Simulation summary

crystal	space group	case	method	remark	result	measured
monoclinic CdCu₂SiSe₂S₂	C2	In_Cd	DD-RSH-CAM	-	charge-state transition level (0/+1) referenced to the VBM 2.09 eV; charge-state transition level (0/+1) under the CBM 0.32 eV; charge-state transition level (-1/0) referenced to the VBM 2.16 eV; charge-state transition level (-1/0) under the CBM 0.25 eV	-
Mo₅₂Ta₂₆Ti₂₂ glass	-	-	r2SCAN	a learned potential made the glass; some cells are partly ordered; this method failed its lab check	κ_tot at 600 K 12.6 W/m·K	-
Sr2Fe4GeP3	Amm2	+0.75% shear strain between [100] and [010]	PET-OMat-S (machine-learned potential)	-	energy difference ΔE with respect to the unstrained lattice 0.200 meV/atom; τ 0.541 GPa	-
orthorhombic Ir₂TaYSb₂	Pmn2₁	-	r2SCAN	-	hole effective mass along the a axis 0.33 m_e; hole effective mass along c 0.73 m_e	-
elpasolite LuLiCs₂Cl₆	-	-	r²SCAN+rVV10	without LO-TO splitting	highest Γ-point phonon frequency 293 cm⁻¹	-
fluorite-type uranium dinitride	-	negative charge carriers (e⁻)	HSE06+SOC	-	maximum PF/τ at 300 K 33 ×10¹⁰ W/(m K² s); maximum PF/τ at 600 K 85 ×10¹⁰ W/(m K² s); maximum PF/τ at 900 K 110 ×10¹⁰ W/(m K² s)	-
monoclinic AlNb₄Ta₅	C2/m	-	r2SCAN	-	density of states at the Fermi energy 0.97 per eV per atom	-
tetragonal Cd₃Zr₂	P4/nmm	-	MACE-MPA-0 (machine-learned potential)	-	formation energy per atom -0.1 eV/atom	-
tetragonal AlGaMnSe₄	I4̄	-	HSE06	-	high-frequency dielectric constant 5.81; refractive index 2.41; n_max − n_min 0.009; sub-bandgap reflectance 0.171; electronic part of the polarisability (αel) 25.4 Å³ per formula unit	-
tetragonal Y₂NBi	P4/nmm	-	r2SCAN	-	formation energy per atom -1.5 eV/atom	-
Bi4S2SeTe3	Imm2	-	SOGGA	-	average DOS within approximately ±0.4 eV of the Fermi level 0.458 states/eV per atom	-
tetragonal BaTiO3	P4mm	-	revPBE+D3	-	formation energy per atom -3.1 eV/atom	formation enthalpy -394.8 kcal/mol, or -3.424 eV/atom
orthorhombic Pd₄SrP₂	Cmmm	-	r2SCAN	-	unscreened free-carrier plasma energy ħω_p 3.95 eV; smallest principal value of unscreened ħω_p 3.72 eV; energy of the lowest plasmon mode 13.99 eV; localised surface plasmon Q factor (−ε1/ε2) for 633 nm light 0.11; fraction of incident sunlight absorbed by an opaque specimen 42 %; VLT (10 nm film) 33 %	-
rhombohedral ordered Zr₀.₂₅Ti₀.₇₅Sb	R3	-	r2SCAN	metallic, and in good metals electrons carry most of the heat	B/G 1.91; longitudinal acoustic velocity 5.04 km/s; shear wave velocity 2.80 km/s; Debye velocity 3.12 km/s; Debye temperature 339 K; minimum lattice thermal conductivity 0.79 W/m·K	-
LiLa2MoO6	P21/c	-	r²SCAN+U	-	mean Li on-site force constant 45 N/m; mean La on-site force constant 176 N/m; mean Mo on-site force constant 502 N/m; mean O on-site force constant 164 N/m	-
tetragonal MnRb₂CsO₄	I4̄2m	under 0.5 GPa	HSE06	-	maximum local spin moment 1.655 μB	-